{"compound": "Fe8CoRuRh6", "space_group": "Pm-3m, #221", "system": "double counting: fixed, bands: r2scan, kelvin: 600", "method": "r2SCAN+DMFT at 600 K with a fixed double counting", "smaller of the magnetic-ion shares of the valence and conduction band edge states in DMFT, taken as 0 when no gap exists or a wide band sets it [%]": 0.00, "mean long-time local moment on iron in dynamical mean-field theory [Bohr magnetons]": 2.70}
{"compound": "beta-diniobium nitride", "space_group": "P-31m, #162", "method": "PBEsol+DMFT at 600 K with a fixed double counting", "smaller of the magnetic-ion shares of the valence and conduction band edge states in DMFT, taken as 0 when no gap exists or a wide band sets it [%]": 0.00}
{"compound": "orthorhombic dimanganese boride", "method": "r2SCAN+DMFT at 600 K with a fixed double counting", "smaller of the magnetic-ion shares of the valence and conduction band edge states in DMFT, taken as 0 when no gap exists or a wide band sets it [%]": 0.00}
{"compound": "Ca4Lu2Mn3Al9", "space_group": "C2", "system": "double counting: fixed, bands: pbesol, kelvin: 600", "method": "PBEsol+DMFT at 600 K with a fixed double counting", "smaller of the magnetic-ion shares of the valence and conduction band edge states in DMFT, taken as 0 when no gap exists or a wide band sets it [%]": 0.00, "mean long-time local moment on manganese in dynamical mean-field theory [Bohr magnetons]": 3.50}
{"compound": "Ti3Ni4As4", "space_group": "Pm, #6", "method": "r2SCAN+DMFT at 600 K with a fixed double counting", "smaller of the magnetic-ion shares of the valence and conduction band edge states in DMFT, taken as 0 when no gap exists or a wide band sets it [%]": 0.00}
{"compound": "Mn7Al19", "space_group": "P-3m1", "system": "double counting: fixed, bands: r2scan, kelvin: 600", "method": "r2SCAN+DMFT at 600 K with a fixed double counting", "smaller of the magnetic-ion shares of the valence and conduction band edge states in DMFT, taken as 0 when no gap exists or a wide band sets it [%]": 0.00}
{"compound": "orthorhombic LaTiO3", "space_group": "Pnma", "system": "u: 7.0, double counting: following, bands: pbesol, kelvin: 600", "method": "PBEsol+DMFT at 600 K with U = 7 eV", "smaller of the magnetic-ion shares of the valence and conduction band edge states in DMFT, taken as 0 when no gap exists or a wide band sets it [%]": 83}
{"compound": "Ni4Pd4Cu", "space_group": "I4/mmm, #139", "system": "u: 7.0, double counting: fixed, bands: r2scan, kelvin: 600", "method": "r2SCAN+DMFT at 600 K with U = 7 eV and a fixed double counting", "smaller of the magnetic-ion shares of the valence and conduction band edge states in DMFT, taken as 0 when no gap exists or a wide band sets it [%]": 0.00}
{"compound": "Mn5Si3C", "space_group": "P6_3/mcm, #193", "system": "double counting: fixed, bands: r2scan, kelvin: 600", "method": "r2SCAN+DMFT at 600 K with a fixed double counting", "smaller of the magnetic-ion shares of the valence and conduction band edge states in DMFT, taken as 0 when no gap exists or a wide band sets it [%]": 0.00}
{"compound": "LuRu2", "space_group": "P6_3/mmc, #194", "system": "double counting: fixed, kelvin: 600", "method": "PBEsol+DMFT at 600 K with a fixed double counting", "smaller of the magnetic-ion shares of the valence and conduction band edge states in DMFT, taken as 0 when no gap exists or a wide band sets it [%]": 0.00}
{"compound": "Co3Al2B2", "space_group": "Cmmm, #65", "method": "r2SCAN+DMFT at 600 K with a fixed double counting", "smaller of the magnetic-ion shares of the valence and conduction band edge states in DMFT, taken as 0 when no gap exists or a wide band sets it [%]": 0.00}
{"compound": "MnCoP2", "space_group": "Pmn2_1, #31", "system": "u: 7.3, j: 0.88, double counting: fixed, bands: r2scan, kelvin: 600", "method": "r2SCAN+DMFT at 600 K with U = 7.3 eV, J = 0.88 eV and a fixed double counting", "smaller of the magnetic-ion shares of the valence and conduction band edge states in DMFT, taken as 0 when no gap exists or a wide band sets it [%]": 0.00}
{"compound": "Ni2Pd5Zn", "space_group": "I4/mmm, #139", "system": "double counting: fixed, kelvin: 600", "method": "PBEsol+DMFT at 600 K with a fixed double counting", "smaller of the magnetic-ion shares of the valence and conduction band edge states in DMFT, taken as 0 when no gap exists or a wide band sets it [%]": 0.00}
{"compound": "Zr3TiCu2", "space_group": "P4mm", "method": "PBEsol+DMFT at 600 K with a fixed double counting", "smaller of the magnetic-ion shares of the valence and conduction band edge states in DMFT, taken as 0 when no gap exists or a wide band sets it [%]": 0.00}
{"compound": "BaSm2CoO5", "space_group": "Immm, #71", "method": "PBEsol+DMFT at 600 K", "remark": "4f levels left out", "smaller of the magnetic-ion shares of the valence and conduction band edge states in DMFT, taken as 0 when no gap exists or a wide band sets it [%]": 21}
{"compound": "FeRhAl2", "space_group": "P4/nmm, #129", "method": "r2SCAN+DMFT at 600 K with a fixed double counting", "smaller of the magnetic-ion shares of the valence and conduction band edge states in DMFT, taken as 0 when no gap exists or a wide band sets it [%]": 0.00}